Simulation summary

Al<sub>4</sub>Cr<sub>3</sub>Ru (space group P4/mmm, no. 123)
functional: r2SCAN meta-GGA
remark: another spin order may be lower
total magnetic moment per formula unit: 9.40 μB

Bi3InO6 (space group R-3)
functional: r2SCAN+rVV10
total magnetic moment per formula unit: 0.00 μB